Compound & Space group & Case & Theory & Remark & Result \\
\hline
9R perovskite BaSiO₃ & - & Co-for-Si substitution, 6c site (0, 0, 0.38) & r2SCAN with HSE06 band edges & Its formation energy is below zero at every Fermi level, so either the crystal takes up this defect in bulk, or a competing phase that would limit it isn't listed & emission linewidth at room temperature for electron capture by the 0 charge state 0.59 eV \\
C₁₀H₆CdN₁₀O₆ & C2/c & - & r2SCAN+rVV10 & - & hole mass parallel to the c-axis 1.9 m_0; m_h* normal to the bc plane 22 m_0 \\
C₆H₁₂O₂ & P-1 & H monovacancy, 2i site at (0.13, 0.22, 0.2), in equilibrium with the host's decomposition products & r2SCAN+rVV10 with HSE06 band edges & - & formation energy with the Fermi level at midgap 1.70 eV \\
CsRbSn₂Br₆ & R32 & - & LDA & - & E_form -1.59 eV atom⁻¹ \\
EuFe₂Si₂ & I4/mmm & - & r²SCAN & - & unscreened free-carrier plasma energy ħω_p 1.99 eV; lowest plasmon excitation energy 16.03 eV; opaque-surface solar absorptance α_sol 48 %; visible transmittance T_vis at a film thickness of 10 nm 28 %; mean imaginary dielectric constant ε₂ due to interband transitions at wavelengths of 800 to 2500 nm 33 \\
Pd₄CuIn₃ & P4/mmm & - & r²SCAN & - & width of the hyperbolic region 0.00 eV; mean imaginary dielectric constant ε₂ due to interband transitions at wavelengths of 800 to 2500 nm 27 \\
URu₂Si₂ & I4/mmm & - & r²SCAN & - & Ru-site V_zz 2.37 ×10²¹ V/m²; Ru quadrupolar asymmetry parameter η_Q 0.00; magnitude of C_Q(Ru) 26.3 MHz; highest Ru NQR frequency 7.90 MHz; Si-site V_zz 1.81 ×10²¹ V/m²; Si quadrupolar asymmetry parameter η_Q 0.00 \\
Tm₂Cu(SO₄)₂(TeO₃)₂ & P-1 & - & r²SCAN & 4f levels left out & energy above the ground-state hull 0.0 meV/atom; ρ 5.75 g/cc; μ_net without 4f moments 0.00 μB per formula unit; DFT+SOC formation energy -1.993 eV atom⁻¹ \\
cubic CsGeBr3 & Pm-3m & Br vacancy, in equilibrium with the phases into which the crystal would decompose & r2SCAN+rVV10 with HSE06 band edges & By its imaginary polar vibration the perfect crystal would distort at 0 K, and these numbers are for the undistorted form & formation energy with the Fermi level at midgap 1.12 eV \\
L12 Ni₃Ge & - & Sb-for-Ni substitution, 16.7% Sb doping & PBEsol+DMFT & - & max. long-lived d moment (PM state) 0.085 μB; maximum short-time (τ = 0) d-shell moment 0.991 μB \\
Sr2ZnO3 & Immm & - & GGA-PBEsol & - & aggregate shear-wave velocity V_S 3.058 km s⁻¹; Debye temperature derived from elastic moduli 414.8 K \\
HfZr₆Zn & Pm-3 & - & r²SCAN & - & density of states at the Fermi level 1.37 per eV per atom \\
Rb₂AgErCl₆ & Fm-3m & - & HSE & 4f levels left out & calculated band gap 5.14 eV \\
germanium dioxide (110) (P4₂/mnm) covered by carbon(110) (Fd-3m) & - & - & r2SCAN+rVV10 & - & shortest distance across the interface 1.38 Å \\
skutterudite CeOs₄Sb₁₂ & - & - & r²SCAN & - & minimum osmium–antimony bond distance d_min 2.63 Å; minimum cerium–antimony bond distance d_min 3.50 Å \\
FeScIrO₆ & P-31c & - & r2SCAN+U & - & modulus of elasticity in shear 87.0 GPa; E-modulus 225 GPa; Poisson's ratio ν 0.29; ρ 6.61 g/cc; bulk modulus under hydrostatic loading 176 GPa; universal anisotropy index A^U 0.40 \\